| Formula | Symmetry | Case | Theory | Remark | Result |
|---|---|---|---|---|---|
| monoclinic Zn$_{7}$HgSe$_{8}$ | Pm, no. 6 | neutral V$_{\mathrm{Zn}}$ defect (site 7 of 7), 32-atom supercell, elemental reference states | WC | doubtful: it includes the strain energy of another functional's geometry | formation enthalpy 3.23 eV |
| bilayer WCu2Te4 | - | - | r2SCAN+rVV10 | this method failed a lab check: work of separation | separation work 0.358 J/m^2 |
| P42/mnm SnO2(100) on R-3c Al2O3(0001) | - | - | r2SCAN+rVV10 with HSE06 band edges | - | VBM of SnO$_{2}$ relative to Al$_{2}$O$_{3}$ -1.44 eV; CBM of SnO$_{2}$ relative to Al$_{2}$O$_{3}$ -6.78 eV |
| monoclinic Ni$_{5}$SiB | Cc, no. 9 | - | r²SCAN | - | weighted surface energy of the Wulff shape 2.223 J/m^2; proportion of the equilibrium particle surface occupied by the dominant facet type 12 %; flatness of the equilibrium crystal shape 1.02; Wulff shape elongation 1.01; particle sphericity from the Wulff construction 0.96; energy of formation of a 5 nm nanocrystal -0.130 eV atom⁻¹ |